Simulation summary

ZnScY [Pnma]
functional: r²SCAN
yttrium 4d density of states at the Fermi energy per eV per yttrium atom: 0.26
scandium 3d density of states at the Fermi energy per eV per scandium atom: 0.34
zinc 3d density of states at the Fermi energy per eV per zinc atom: 0.007

xenotime terbium(III) phosphate, conduction electrons
functional: r2SCAN + SOC
maximum S²σ/τ at room temperature: 20 ×10¹⁰ W/(m K² s)
maximum S²σ/τ at 600 K: 44 ×10¹⁰ W/(m K² s)
maximum S²σ/τ at 900 K: 60 ×10¹⁰ W/(m K² s)